First-principles data

| compound | space group | case | theory | isomeric shift of iridium referred to Ir metal [mm/s] |
|---|---|---|---|---|
| Fe2Rh9Ir | P4/mmm, No. 123 | 193Ir Mössbauer spectrum | DFT-r2SCAN | 0.73 |
| LaRhIr2B2 | Cmmm | 193Ir Mössbauer spectrum | DFT-r2SCAN | 0.17 |
| Ni3Rh2Ir2 | C2/m, No. 12 | 193Ir Mössbauer spectrum | DFT-r2SCAN | 0.73 |
| Y3MgIr2PdZn2 | Amm2, No. 38 | 193Ir Mössbauer spectrum | DFT-r2SCAN | 2.11 |
| Rh2IrAl | I4/mmm, No. 139 | 193Ir Mössbauer spectrum | DFT-r2SCAN | 0.36 |
| LaIrPdSn2 | P4/nmm | 193Ir Mössbauer spectrum | DFT-r2SCAN | 0.21 |